r2SCAN gives intermetallic TaMnRh6 [P4/mmm] (remark: doubtful) a unit cell volume (8 atoms) of 113.6 Å³.

r2SCAN+rVV10 gives C10H14N2O6S2 [P2_1/c] a unit cell volume (68 atoms) of 625.6 Å³ and a volume per atom of 9.200 Å³.